Simulation summary

Calculations on ZnIn2Po4 (I-4) with r²SCAN+rVV10 yield an energy above hull of 0.0 meV/atom, a cohesive energy of 2.69 eV/atom, a density of 7.45 g/cm³ and a formation energy with spin-orbit coupling of -0.215 eV/atom.
Calculations on BaUTaO6 (P-31c) with r²SCAN+U yield an energy above hull of 35 meV/atom and a density of 7.08 g/cm³.
With r²SCAN+U, we obtain for In2VO5 (Cmcm) an energy above hull of 92 meV/atom and a density of 5.69 g/cm³. Experiment gives In2VO5 (Pnma) a density of 6.52 g/cm³ (single crystal, measured density).
With r²SCAN, we obtain for Li2MgTiO4 (I-4m2) an energy above hull of 28 meV/atom, a cohesive energy of 5.48 eV/atom and a density of 3.51 g/cm³.
With r²SCAN, we obtain for Cs2Pd(N3)4 (P2_1/c) an energy above hull of 285 meV/atom, a cohesive energy of 4.02 eV/atom and a density of 3.22 g/cm³.
Calculations on Sr5FeMo4O15 (P1) with r²SCAN+U yield an energy above hull of 14 meV/atom and a density of 5.85 g/cm³.
With r²SCAN, we obtain for La(OH)Se (P2_1/m) an energy above hull of 0.0 meV/atom, a cohesive energy of 5.13 eV/atom and a density of 4.93 g/cm³.
Calculations on NaGdSe2 (R-3m) with r²SCAN+rVV10 yield an energy above hull of 0.0 meV/atom, a cohesive energy of 4.66 eV/atom and a density of 5.48 g/cm³.
With r²SCAN+U, we obtain for La2CoSnO6 (C2/m) an energy above hull of 13 meV/atom, a density of 6.99 g/cm³ and a formation energy with spin-orbit coupling of -2.773 eV/atom.
With r²SCAN, we obtain for MgCdS2 (P3m1) an energy above hull of 86 meV/atom, a cohesive energy of 3.33 eV/atom and a density of 3.85 g/cm³.
With r²SCAN+U, we obtain for Ag2FeAlO4 (P-3m1) an energy above hull of 18 meV/atom and a density of 6.42 g/cm³.
With r²SCAN, we obtain for cubic double perovskite Sr2InSbO6 an energy above hull of 40 meV/atom, a cohesive energy of 4.94 eV/atom, a density of 6.24 g/cm³ and a formation energy with spin-orbit coupling of -2.378 eV/atom. In the lab, it shows a density of 6.34 g/cm³ (cubic).
With r²SCAN, we obtain for NaLi3SiO4 (I4_1/a) an energy above hull of 0.0 meV/atom, a cohesive energy of 4.94 eV/atom and a density of 2.49 g/cm³.
Calculations on Tl2PuBr2Cl4 (C2/m) with r²SCAN+rVV10 yield an energy above hull of 16 meV/atom, a cohesive energy of 3.47 eV/atom, a density of 5.75 g/cm³ and a formation energy with spin-orbit coupling of -1.598 eV/atom.
Calculations on CaPb2WO6 (P2_1/c) with r²SCAN yield an energy above hull of 54 meV/atom, a cohesive energy of 5.44 eV/atom, a density of 8.64 g/cm³ and a formation energy with spin-orbit coupling of -2.099 eV/atom.
Calculations on Tl2ScInO6 (R3) with r²SCAN yield an energy above hull of 35 meV/atom, a cohesive energy of 4.55 eV/atom, a density of 8.38 g/cm³ and a formation energy with spin-orbit coupling of -1.765 eV/atom.
With r²SCAN+U, we obtain for Li5Ni5Sn2O12 (C2) an energy above hull of 16 meV/atom, a density of 5.63 g/cm³ and a formation energy with spin-orbit coupling of -1.713 eV/atom.
With r²SCAN, we obtain for LiNpMo2O8 (C2) an energy above hull of 34 meV/atom, a cohesive energy of 5.86 eV/atom, a density of 5.99 g/cm³ and a formation energy with spin-orbit coupling of -2.514 eV/atom.
Calculations on C16H16N4O6S2 (P-1) with r²SCAN+rVV10 yield an energy above hull of 206 meV/atom, a cohesive energy of 4.93 eV/atom and a density of 1.68 g/cm³.
Calculations on Cs2RbNp3O12 (R-3m) with r²SCAN yield an energy above hull of 22 meV/atom, a cohesive energy of 5.36 eV/atom, a density of 6.05 g/cm³ and a formation energy with spin-orbit coupling of -2.670 eV/atom.
With r²SCAN, we obtain for NaAgCuF6 (P42nm) an energy above hull of 21 meV/atom, a cohesive energy of 3.32 eV/atom and a density of 4.44 g/cm³.
With r²SCAN+rVV10, we obtain for In7AlAs8 (F-43m) an energy above hull of 8 meV/atom, a cohesive energy of 3.31 eV/atom and a density of 5.42 g/cm³.
Calculations on CsNbOBr4 (C2) with r²SCAN+rVV10 yield an energy above hull of 14 meV/atom, a cohesive energy of 4.06 eV/atom and a density of 4.52 g/cm³.
Calculations on Ca9Y3Co4O24 (P1) with r²SCAN+U yield an energy above hull of 136 meV/atom and a density of 4.16 g/cm³.